DFT results

DFT (r2SCAN) gives Sc4Co3 (R-3m) a magnetic moment per atom of 0.0 μ_B/atom. DFT-PBEsol gives Mg$_2$SnGeAs$_4$ (I$\bar{4}$) an elastic stiffness constant C$_{13}$ of 44.68 GPa, an elastic stiffness constant C$_{33}$ of 67.99 GPa, an elastic stiffness constant C$_{44}$ of 32.89 GPa, a ν$_{VRH}$ of 0.312, a polycrystalline longitudinal sound velocity of 4.432 km/s and an isotropic aggregate V$_S$ of 2.315 km/s. DFT (r2SCAN) gives Li$_2$MgN$_2$H$_2$ (Pbcn) a computed min. direct gap of 3.03 eV. rVV10 gives a sheet of HfSbSe4 (C2/m) (4 layers) an E$_{vac}$ − E$_F$ of 5.9 eV.